First-principles data

Crystal, Symmetry, System, Functional, Result
ZnIn2TiO6, No. 59, "element: O, temperature: 1200, vacancies: 2", "PET-MAD corrected by r²SCAN, by classical dynamics", "activation energy of O's diffusion with 2% of its sites empty, in dynamics under a potential corrected by DFT 1.39 eV"
Y8InSb3Te4, R-3m, -, MACE-MPA-0 (machine-learned potential), lowest optical phonon at the zone centre (negative if imaginary) 52.12 cm⁻¹